Computed values

ScZr2B2N2 (R-3m) was studied in r2SCAN meta-GGA, where its total magnetic moment per formula unit equals 0.00 μB.